Calculations on Mg₂AgGaS₄ [#121] with DFT (PBEsol) yield a lowest zone-center optical phonon frequency (negative if imaginary) of 60.40 cm-1, a mean high-frequency relative permittivity of 5.448, a n_avg (long-wavelength limit, mean over directions) of 2.334 and a refractive index difference ne − no of -0.078. Calculations on Si [#206] (8 GPa) with WC yield a lowest zone-center optical phonon frequency (negative if imaginary) of 122.2 cm-1. Calculations on CuO [#131] ((100)-plane biaxial strain: +4.5%, cell clamped out of plane) with PET-MAD-S 1.6 (machine-learned potential) yield a lowest zone-center optical phonon frequency (negative if imaginary) of 168.5 cm-1. Calculations on Sc₂RuNi [#123] with DFT (r2SCAN) yield a lowest zone-center optical phonon frequency (negative if imaginary) of 142.5 cm-1.